## Y-Fe-Ni compound Y₂FeNi₂ (space group Immm)
DFT (r2SCAN) results
volume of the unit cell (Z = 2): 182.5 Å³

## Pu-Co compound Pu₂Co (space group P6̄2m)
DFT (r2SCAN) results
remark: doubtful: it relaxed to a cell whose proportions differ from the given one's by over 8%
unit cell volume: 197.9 Å³
number of formula units Z: 3
volume per atom: 21.99 Å³

## lead sulfide PbS (space group Cmcm)
DFT (LDA) results
unit cell volume: 193.2 Å³
number of atoms in the cell: 8

## hafnium telluride HfTe (space group I4₁md)
TM results
unit cell volume (Z = 4): 181.7 Å³

## In₃LiP₂Te₂ (space group P4̄m2)
DFT (r2SCAN) results
volume of the conventional unit cell (8 atoms): 232.6 Å³
volume per atom: 29.07 Å³

## W-Pd compound W₂Pd (space group P4/nmm)
DFT (r2SCAN) results
volume of the unit cell (Z = 2): 93.02 Å³

## tantalum platinum sulfide TaPtS₄ (space group P2/m)
rVV10 results
unit-cell volume (Z = 1): 122.9 Å³

## beta-MnS (space group F4̄3m)
DFT-PBEsol results
volume of the unit cell: 153.3 Å³
number of atoms in the cell: 8
volume per atom: 19.16 Å³

## GeSe (space group P6₃/mmc)
hybrid DFT (HSE06) results
unit cell volume (Z = 2): 90.06 Å³

## barium nickel bromide Ba₂NiBr₆ (space group P2₁/c)
r2SCAN+U+rVV10 results
volume of the unit cell (18 atoms): 554.6 Å³

## OSe₃Si₂ (space group P4̄n2)
DFT (r2SCAN) results
conventional cell volume: 602.6 Å³
number of atoms in the cell: 24

## barium zirconium tin oxide Ba₃Zr₂SnO₉ (space group P4/mmm)
MACE-MPA-0+D3(BJ) (machine-learned potential) results
unit cell volume (Z = 1): 223.9 Å³

## Sr-Zn compound SrZn₅ (space group P6/mmm)
MACE-MPA-0 (machine-learned potential) results
unit-cell volume: 114.2 Å³
number of atoms in the cell: 6

## CaAlAsO (space group P63mc)
DFT-PBEsol results
volume of the conventional unit cell (Z = 2): 146.3 Å³

## actinium phosphide AcP (space group P6₃/mmc)
r2SCAN+rVV10 results
unit-cell volume (Z = 2): 149.4 Å³
volume per atom: 37.36 Å³

## Tl2GeOS2 (space group P-1)
r2SCAN+rVV10 results
cell volume (Z = 2): 289.7 Å³